Simulation summary

Q: What does r2SCAN give for CrCo7 [P-6m2] (remark: metallic, and in good metals electrons carry most of the heat)?
A: The bulk over shear modulus is 1.95, the longitudinal sound speed is 6.14 km/s, the transverse sound speed is 3.39 km/s, the mean sound speed is 3.78 km/s, the Debye temperature is 508 K and the minimum lattice thermal conductivity is 1.5 W/(m K).